Calculated properties

At the r²SCAN level, AgBiPdF6 in P42nm shows a 4d orbital population per Pd atom (occupied states) of 8.3, a centroid of the occupied Pd 4d PDOS (E_VBM = 0) of -2.13 eV, a 2p orbital population per F atom (occupied states) of 5.7 and a centroid of the occupied F 2p PDOS (E_VBM = 0) of -4.36 eV. According to r²SCAN, Cu3SiY2 in Pmm2, No. 25 has a formation energy per atom of -0.4 eV per atom. According to r²SCAN, InTi2W in P4/mmm, No. 123 has a G of 71 GPa and a tensile modulus of 183 GPa. At the HSE06+SOC level, negative charge carriers (e⁻) in bismuth disulfide (BiS2) in C2/m, No. 12 shows a S at carrier concentration 1e+18 cm⁻³ and T = 300 K of -522 μV/K, a S at carrier concentration 1e+19 cm⁻³ and T = 300 K of -325 μV/K, a S at carrier concentration 1e+20 cm⁻³ and T = 300 K of -141 μV/K and a S at carrier concentration 1e+21 cm⁻³ and T = 300 K of -26 μV/K. According to r2SCAN+rVV10, Mg2Al2Se4S in P-3m1 has an E above hull of 29 meV per atom, a cohesive energy of the solid of 4.02 eV per atom and a calculated density of 3.70 g/cc. At the r2SCAN50 level, AgAuCs6O2 in P-6m2, No. 187 shows an atomic volume of 40 Å3/atom. According to HSE, Cl as an interstitial at the interface of In0.5Al0.5As on InP(001) (1.43×10¹⁴ per cm²) (remark: a nearly equal site gives another shift) has an energy difference, bulk interstitial in InP minus principal interface site of 0.75 eV, an E_rel of the interface interstitial vs. the main interface site of 0.00 eV and an energy difference, bulk interstitial in In0.5Al0.5As minus principal interface site of -0.10 eV. At the r2SCAN+rVV10 level, Hf4Fe2Bi5 in P2/m shows a net magnetization of 0.0 μ_B/atom. According to r²SCAN, Ag2NiCr3Se8 in R-3m (remark: without LO-TO splitting) has a maximum zone-center phonon frequency (no LO-TO splitting) of 283 cm^-1. According to GGA-PBEsol, 4H-zinc sulphide in P63mc, No. 186 (+2.4% equibiaxial strain in (0001)) has an elastic strain energy of 9.995 meV per atom and a mean biaxial stress (tension positive) of 3.540 GPa. According to r2SCAN+rVV10, PaRb2Se4Y in P2/m, No. 10 has a (ρλ)_max (worst transport axis) of 219 ×10⁻¹⁶ Ω m². At the r2SCAN+rVV10 level, Br2KTl in P4/mmm, No. 123 shows a 3p orbital population per K atom (occupied states) of 6.0, a centroid of the occupied K 3p PDOS (E_VBM = 0) of -13.06 eV, a 6s orbital population per Tl atom (occupied states) of 1.9, a centroid of the occupied Tl 6s PDOS (E_VBM = 0) of -4.00 eV, a 6p orbital population per Tl atom (occupied states) of 0.9 and a 4p orbital population per Br atom (occupied states) of 5.6. According to r²SCAN, In2MgPd2 in P-3m1, No. 164 (remark: metallic, and in good metals electrons carry most of the heat) has a bulk/shear modulus ratio of 2.37, a P-wave velocity VP of 4.34 km s⁻¹, a transverse wave speed cT of 2.26 km s⁻¹, a mean sound velocity vm of 2.53 km s⁻¹, a characteristic Debye temperature Θ of 280 K and a minimum lattice thermal conductivity κ_min of 0.68 W/(m·K). According to HSE, AsCs2Eu2P in P4mm, No. 99 has a net magnetization of 2.3 μ_B/atom. According to r²SCAN, Al2BaPt2 in P21/c, No. 14 has a Drude plasma energy ħΩ_p of 2.50 eV, a square root of the mean-square Fermi velocity of 3.57 ×10⁵ m/s, a product of electrical resistivity ρ and carrier mean free path λ of 30.2 ×10⁻¹⁶ Ω m², a minimum plasma energy ħω_p of 1.95 eV, a largest principal plasma frequency of 3.05 eV and a ρ × λ (best axis) of 23.2 ×10⁻¹⁶ Ω m². At the r2SCAN+rVV10 level, AlInTe4Zn in I-4, No. 82 (temperature: 300 K) shows a median free path ℓ of the phonons that carry heat of 96 nm, a v_median of heat-carrying phonons of 1.8 km s⁻¹ and a median lifetime of heat-carrying phonons of 50 ps. At the r²SCAN level, As2CaSnZn in Cmc21, No. 36 shows an electron effective mass along [100] of 0.27 m_0, an electron effective mass along the c axis of 0.63 m_0 and a me* along b of 0.64 m_0. According to r²SCAN, MnAg3Au4 in I4/mmm has a magnetic moment on the manganese atom of 4.33 Bohr magnetons. At the r²SCAN level, KO8SbV2 in Pnma, No. 62 shows an E above hull of 0.0 meV per atom, a cohesive energy of the solid of 5.21 eV per atom, a calculated density of 3.68 g/cc and a formation energy per atom including spin-orbit coupling of -2.250 eV per atom. At the r2SCAN+rVV10 level, AgAuZr2 in Pmm2, No. 25 (remark: doubtful: it includes the strain energy of another functional's geometry) shows a formation energy per atom of -0.3 eV per atom. At the r²SCAN level, RhInSn in F-43m shows an imaginary part of the dielectric constant due to interband transitions at 0.5 eV of 24, an imaginary part of the dielectric constant due to interband transitions at 0.75 eV of 20, an imaginary part of the dielectric constant due to interband transitions at 1 eV of 8.6, an imaginary part of the dielectric constant due to interband transitions at 1.25 eV of 5.1, an imaginary part of the dielectric constant due to interband transitions at 1.5 eV of 4.2 and an imaginary part of the dielectric constant due to interband transitions at 2 eV of 8.5. At the PET-OMat-S (machine-learned potential) level, AgBr2Rb in R-3m, No. 166 shows an atomic volume of 32 Å3/atom. According to perturbation theory (r2SCAN+U), Au4WO5 in I4 (temperature: 600, bands: hse06, carriers: holes, doping: 19) has a high-frequency dielectric constant ε∞ used in the AMSET calculation of 7.8. According to r²SCAN, InLuPt in P-62m, No. 189 has a CIE L* of 75, a color coordinate a* of 0.00, a b* (CIELAB color) of -1 and a CIE 1976 a,b chroma of 1. At the r2SCAN+rVV10 level, Cu2CdGeSe4(001)/AlGaAs2(001) [zincblende (100)] shows a work per unit area to separate the interface into two free surfaces of 1.20 J/m^2, a d_min (film–substrate) of 2.33 Å and an interface dipole (ID) of -0.72 eV. According to HSE, a cobalt-on-zirconium substitution in t-zirconium dioxide (remark: further charges may be stable) has a ZPL (e⁻ capture at q = -1) of 3.69 eV, a reorganization energy for electron capture by the q = -1 defect of 1.17 eV, an average phonon energy for electron capture in charge state -1 of 65 meV, a lower bound on the electron–phonon coupling strength (Huang–Rhys S) for electron capture at defect charge -1 of 18.2, a classical energy barrier to non-radiative electron capture by the defect in charge state -1 of 1.34 eV and a peak emission energy Eem for electron capture at charge -1 (if radiative) of 2.51 eV. According to PET-OMat-S (machine-learned potential), AlMgPb2Y in P3m1, No. 156 has a lowest optical phonon frequency at Γ (imaginary shown as negative) of 53.96 cm^-1. According to r²SCAN, Al4Mn4Si6Ta in I4/mmm, No. 139 has a bulk elastic modulus of 186 GPa. According to HSE, CaCl6NdTl in P-31c, No. 163 (remark: 4f levels left out) has a calculated band gap of 5.2 eV. At the r²SCAN level, KLa2O6Os in P21/c, No. 14 shows a calculated band gap of 1.6 eV. According to BEEF-vdW, BeSe2TeZn2 in P3m1, No. 156 has a formation energy per atom of -0.6 eV per atom. At the r2SCAN+rVV10 level, the 121Sb Mössbauer spectrum of MnSn2SbS5 in Cmc21 shows a Sb isomer shift relative to InSb of -6.73 mm/s, a Sb quadrupole coupling constant of 1.97 mm/s, a principal component of the electric field gradient at the antimony site of -4.49 ×10²¹ V/m² and a Sb quadrupolar asymmetry parameter ηQ of 0.43.